Simulation summary

Q: What does r²SCAN give for rock salt zirconium monoboride [Fm-3m]?
A: The conventional cell volume (8 atoms) is 118.5 Å³.

Q: What does r²SCAN give for tetragonal La2Ir2GeSi [P4mm]?
A: The unit-cell volume (6 atoms) is 133.0 Å³.

Task: estimate the MACE-MPA-0 (machine-learned potential) result for trigonal InB2N2P [P3m1].
Answer: conventional cell volume 65.62 Å³ and number of formula units Z 1

Q: What does PBEsol give for trigonal strontium disilicide (SrSi2) [P-3m1]?
A: The volume of the unit cell is 68.64 Å³ and the number of formula units Z is 1.

Q: What does r²SCAN give for monoclinic Ca2C3 [P21/c]?
A: The unit cell volume is 146.1 Å³ and the number of atoms in the cell is 10.

Task: estimate the GFN1-xTB (tight binding) result for trigonal In2GaP3 [P3m1].
Answer: unit cell volume 149.2 Å³ and number of formula units Z 1

Task: estimate the r²SCAN+U result for orthorhombic nickel orthoarsenate.
Answer: unit cell volume 546.5 Å³ and number of formula units Z 4

Task: estimate the HSEsol result for triclinic K8Ag8Bi7InCl40 [P-1].
Answer: volume of the conventional unit cell 1963 Å³ and number of formula units Z 1

Task: estimate the PBE result for rock salt chromium monocarbide.
Answer: cell volume 67.12 Å³, number of atoms in the cell 8 and volume per atom 8.391 Å³

Q: What does PET-OMAD-S (machine-learned potential) give for tetragonal Y5CN4 [I4/m]?
A: The unit cell volume is 291.9 Å³ and the number of atoms in the cell is 20.

Task: estimate the PBEsol result for rhombohedral IrCoSi4 [R-3m].
Answer: volume of the unit cell (hexagonal axes, Z = 3) 249.1 Å³ and volume per atom 13.84 Å³

Task: estimate the r²SCAN result for hexagonal LiGdSn [P63mc].
Answer: conventional cell volume 571.0 Å³ and number of atoms in the cell 24

Q: What does PET-OMAD-S (machine-learned potential) give for CoNiGeSi [P21]?
A: The unit cell volume (Z = 2) is 92.01 Å³.

Q: What does EAM (force field) give for CuAg3Al3 [R3m]?
A: The volume of the unit cell (hexagonal axes) is 338.9 Å³ and the number of atoms in the cell is 21.

Q: What does PET-MAD-S 1.6 (machine-learned potential) give for orthorhombic BAlNP [Pmm2] (remark: doubtful: it relaxed to a cell whose proportions differ from the given one's by over 8%)?
A: The cell volume V (Z = 1) is 45.28 Å³.

Task: estimate the HSE06+D3 result for orthorhombic antimony(III) sulfide (Sb2S3) [Pnma].
Answer: volume of the conventional unit cell 459.6 Å³ and number of formula units Z 4